## rhombohedral Na<sub>3</sub>PuBr<sub>6</sub> in R3, #146
r2SCAN+U results
energy above the hull (EAH): 6 meV/atom
crystal density: 4.14 g cm⁻³

## C16H20CoN14S2 in P-1
r2SCAN+rVV10 results
energy above the hull (EAH): 216 meV/atom
cohesive energy: 4.70 eV atom⁻¹
crystal density: 1.64 g cm⁻³

## SrGeF6 in Fm-3m
DFT (r2SCAN) results
energy above the hull (EAH): 33 meV/atom
cohesive energy: 4.67 eV atom⁻¹
crystal density: 3.06 g cm⁻³

## monoclinic CuAs<sub>7</sub>PS<sub>7</sub>Br in P2<sub>1</sub>/c, #14
r2SCAN+rVV10 results
energy above the hull (EAH): 2 meV/atom
cohesive energy: 3.28 eV atom⁻¹
crystal density: 3.48 g cm⁻³

## orthorhombic NaSn<sub>2</sub>Cl<sub>5</sub> in Pnnm, #58
r2SCAN+rVV10 results
energy above the hull (EAH): 0.0 meV/atom
cohesive energy: 3.28 eV atom⁻¹
crystal density: 3.48 g cm⁻³
formation energy per atom including spin-orbit coupling: -1.448 eV atom⁻¹

## orthorhombic LaB<sub>2</sub>O<sub>4</sub>F in Pbca, #61
DFT (r2SCAN) results
energy above the hull (EAH): 17 meV/atom
cohesive energy: 6.79 eV atom⁻¹
crystal density: 4.23 g cm⁻³

## triclinic AgS<sub>3</sub>Br in P-1, #2
r2SCAN+rVV10 results
energy above the hull (EAH): 56 meV/atom
cohesive energy: 2.89 eV atom⁻¹
crystal density: 3.69 g cm⁻³

## triclinic BaSrCmNbO<sub>6</sub> in P-1, #2
DFT (r2SCAN) results
energy above the hull (EAH): 13 meV/atom
cohesive energy: 6.37 eV atom⁻¹
crystal density: 7.23 g cm⁻³
net magnetic moment: 0.00 μB per formula unit
formation energy per atom including spin-orbit coupling: -3.253 eV atom⁻¹

## tetragonal TlZrTaO<sub>6</sub> in P4<sub>2</sub>nm, #102
DFT (r2SCAN) results
energy above the hull (EAH): 57 meV/atom
cohesive energy: 6.27 eV atom⁻¹
crystal density: 8.13 g cm⁻³
formation energy per atom including spin-orbit coupling: -2.614 eV atom⁻¹

## GaTi4Se4S4 in F-43m
DFT (r2SCAN) results
energy above the hull (EAH): 11 meV/atom
cohesive energy: 4.70 eV atom⁻¹
crystal density: 4.21 g cm⁻³

## PrSbTe in P4/nmm
r2SCAN+rVV10 results
remark: 4f levels left out
energy above the hull (EAH): 0.0 meV/atom
crystal density: 7.15 g cm⁻³
formation energy per atom including spin-orbit coupling: -1.404 eV atom⁻¹

## Rb2TlMo3F12 in C2/m
r2SCAN+U results
energy above the hull (EAH): 16 meV/atom
crystal density: 4.36 g cm⁻³
formation energy per atom including spin-orbit coupling: -2.761 eV atom⁻¹